DFT results

crystal	space group	theory	result
intermetallic Ca2Mg17	R-3m, rhombohedral	r²SCAN	interband ε2 (3 eV) 3.5; interband ε2 (5 eV) 1.0
intermetallic YCu4	I4/mmm, tetragonal	r²SCAN	interband ε2 (0.5 eV) 63; interband ε2 (0.75 eV) 30; interband ε2 (1 eV) 31; interband ε2 (1.25 eV) 34; interband ε2 (1.5 eV) 15; interband ε2 (2 eV) 7.7
intermetallic Mg2Ag3Ga2	Immm, orthorhombic	r²SCAN	interband ε2 (3 eV) 9.0; interband ε2 (5 eV) 2.8
La2Pd3ZnP4 (lanthanum palladium zinc phosphide)	P-4m2, tetragonal	r²SCAN	interband ε2 (3 eV) 13; interband ε2 (5 eV) 8.7
intermetallic MgPd2Ag6	C2/m, monoclinic	r²SCAN	interband ε2 (3 eV) 6.7; interband ε2 (5 eV) 4.1
ScRu2Al10	Cmcm	r²SCAN	interband ε2 (3 eV) 21; interband ε2 (5 eV) 11
intermetallic Sr2AgAu3Zn4	P-4m2, tetragonal	r²SCAN	interband ε2 (0.5 eV) 81; interband ε2 (0.75 eV) 56; interband ε2 (1 eV) 32; interband ε2 (1.25 eV) 30; interband ε2 (1.5 eV) 22; interband ε2 (2 eV) 13
Sr4AlSb4	P42/nmc	r²SCAN+rVV10	interband ε2 (3 eV) 8.6; interband ε2 (5 eV) 9.4